- CaSnI4 (C2/m): DFT-HSE06 magnetic moment 0.00 μB/formula unit
- CePt4Al4 (P4/nmm): DFT-r2SCAN total magnetic moment 0.00 μB/formula unit
- monoclinic PdGaSnIrTe₂ (P2₁/c): r2SCAN+rVV10 net magnetic moment 0.00 μB/formula unit
- cubic Ca₆CBi₂ (Fm3̄m): r2SCANh net moment 0.00 μB/formula unit
- trigonal Fe₃Ni₂ (P3̄m1): DFT-r2SCAN (remark: another spin order may be lower) net magnetic moment 10.42 μB per formula unit
- rhombohedral CrSb₃SeS₇ (R3m): rev-vdW-DF2 (remark: another spin order may be lower) total spin moment per formula unit 1.53 μB
- monoclinic La₅Pt (Cm): DFT-r2SCAN net magnetic moment 0.19 μB per formula unit
- monoclinic SrV₆O₁₁ (Cc): r2SCAN+U net magnetisation per formula unit 6.00 Bohr magnetons
- hexagonal La₃CoIn₃Si₂ (P6̄2m): DFT-r2SCAN net magnetic moment 0.00 μB per formula unit
- cubic EuNbO₃ (Pm3̄m): DFT-r2SCAN magnetic moment per formula unit 6.64 μB
- tetragonal Ti₄Co₅Ga (P4/mmm): DFT-r2SCAN magnetic moment 4.0 μB/formula unit
- cubic LuTlNi₆O₈ (Pm3̄): DFT-r2SCAN (remark: another spin order may be lower) net magnetic moment 6.46 μB/formula unit